First-principles data

Task: estimate the LDA result for Al4Ga (I4/m) (on the lattice of Al4Si) (remark: without LO-TO splitting).
Answer: highest phonon wavenumber at q = 0 (without LO–TO splitting) 316 cm⁻¹